Calculated properties

Crystal & Symmetry & Method & Result \\
\hline
AlB2N2As & P3m1 & DFT-PBEsol & unit-cell volume 60.09 Å³; number of atoms in the cell 6 \\
orthorhombic MoW2 & Cmme & EAM (force field) & unit-cell volume (12 atoms) 189.6 Å³; volume per atom 15.80 Å³ \\
Sn2TiSiO8 & Cmm2 & DFT-PBEsol & unit-cell volume 253.9 Å³; number of atoms in the cell 24; volume per atom 10.58 Å³ \\
trigonal Y3AlN4 & P3m1 & DFT-PBEsol & unit-cell volume (Z = 1) 126.8 Å³ \\
monoclinic Y2MnTiO6 & P21/c & r2SCAN+U & unit-cell volume (Z = 2) 234.8 Å³; volume per atom 11.74 Å³ \\
hexagonal Pd2Si & - & PET-MAD (a learned potential that was trained on r2SCAN), at its own relaxed structure and not DFT's & unit-cell volume 127.3 Å³; number of formula units Z 3; volume per atom 14.14 Å³ \\
tetragonal YB2 & I4/mmm & DFT-PBEsol & unit-cell volume (6 atoms) 89.96 Å³ \\
rhombohedral CdCuSn2O6 & R3 & DFT-PBEsol & unit-cell volume (hexagonal axes) 362.7 Å³; number of formula units Z 3 \\
trigonal InGa2N3 & P3m1 & PET-OMAD-S (machine-learned potential) & unit-cell volume (Z = 1) 76.37 Å³ \\
tetragonal ZrNi2 & I4/mmm & DFT-PBEsol & unit-cell volume 83.59 Å³; number of formula units Z 2 \\
AgZnInS3 & Cm & optB88-vdW & unit-cell volume (Z = 2) 285.5 Å³; volume per atom 23.79 Å³ \\
trigonal ordered In0.5Ga0.5Se & P3m1 & PET-MAD-S 1.6+D3(BJ) (machine-learned potential) & unit-cell volume (8 atoms) 214.1 Å³ \\
orthorhombic CSe2 & Cmce & r2SCAN+rVV10 & unit-cell volume 339.1 Å³; number of atoms in the cell 12 \\
full-Heusler NbFe2Al & Fm-3m & optB86b-vdW & unit-cell volume 204.6 Å³; number of formula units Z 4 \\
tetragonal Cs3Mo2N5 & I41 & DFT-r2SCAN & unit-cell volume (Z = 8) 1838 Å³; volume per atom 22.98 Å³ \\
monoclinic SrLaAgZn & Pm & DFT-HSE06 & unit-cell volume 121.5 Å³; number of formula units Z 1; volume per atom 30.36 Å³ \\
orthorhombic ZrTiPd & Amm2 & r2SCAN+rVV10 & unit-cell volume (24 atoms) 429.4 Å³; volume per atom 17.89 Å³ \\
monoclinic NaBaP3O6N3H3 & C2/m & DFT-r2SCAN & unit-cell volume 800.4 Å³; number of atoms in the cell 68; volume per atom 11.77 Å³ \\
hexagonal Sc6RuGa2 & P-62m & DFT-r2SCAN & unit-cell volume (9 atoms) 186.7 Å³; volume per atom 20.74 Å³ \\
cubic MoPt12 & Im-3 & EAM (force field) & unit-cell volume (Z = 2) 416.0 Å³ \\
L12 PtAu3 & Pm-3m & DFT (LDA) & unit-cell volume 64.68 Å³; number of formula units Z 1 \\
orthorhombic BaCaY2Te5 & Cmcm & r2SCAN+rVV10 & unit-cell volume (Z = 4) 1250 Å³; volume per atom 34.73 Å³ \\
orthorhombic NbV2C & Cmcm & HSE12s & unit-cell volume (Z = 4) 185.3 Å³ \\
CdGaSbS & Pca21 & r2SCAN+rVV10 & unit-cell volume (16 atoms) 425.0 Å³ \\